{"compound": "chalcopyrite AgInSe2", "method": "vdW-DF-cx", "volume of the conventional unit cell [Å³]": 442.6, "number of atoms in the cell": 16}
{"compound": "Na2MnZnAs2", "space_group": "P-4m2", "method": "SevenNet-0 (machine-learned potential)", "conventional cell volume [Å³]": 125.1, "number of atoms in the cell": 6}